Computed values

When monoclinic HgZn$_2$Te$_3$ (Cm, #8) (Imm2 atomic arrangement) is calculated with GGA-PBEsol, the energy relative to the Cc order is 0.718 meV/atom.